r2SCAN+rVV10 gives NaMgPO4 (space group Pca21) a volume of the unit cell of 746.5 Å³, a number of atoms in the cell of 56 and a volume per atom of 13.33 Å³.